First-principles data

Compound, Symmetry, Method, Magnetization M [Bohr magnetons per atom]
tetragonal Zn3BeO4, I-42m, r²SCAN, 0.00